Calculated properties

CsEuTe2 [P63/mmc] by r2SCAN (remark: another spin order may be lower) → magnetic moment 6.02 μB/formula unit
Gd2Mn2Ni5Cu3 [Cmcm] by r2SCAN → total magnetic moment 6.03 μB per formula unit
BiBO3 [R-3c] by HSE06+D3 → magnetic moment 0.00 μB per formula unit
intermetallic Co$_{3}$Cu [C2/m] by PBE (remark: another spin order may be lower) → net moment per formula unit 4.96 μB
BaIr2B2 [Fddd] by r2SCAN → net moment 0.00 μB/formula unit
thallium ruthenium oxide (Tl$_{4}$RuO$_{4}$) [C2/m] by rMS-RPBEl (remark: another spin order may be lower) → net magnetic moment 2.00 μB/formula unit
Ga2 S2 Se1 [I4$_{1}$md] by r2SCAN+rVV10 → net magnetisation per formula unit 0.00 μ_B
intermetallic Ir$_{2}$MnGa [P4/mmm] by r2SCAN → net magnetic moment 0.00 μB/formula unit